BaZnInGa$_2$ [Imm2]
functional: r2SCAN
remark: metallic, and in good metals electrons carry most of the heat
electronic thermal conductivity by Wiedemann Franz at 300 K: 34 W/(m K)
bulk over shear modulus: 1.65
longitudinal sound speed: 3.76 km/s
transverse sound speed: 2.17 km/s
mean sound speed: 2.41 km/s
Debye temperature: 250 K
minimum lattice thermal conductivity: 0.54 W/(m K)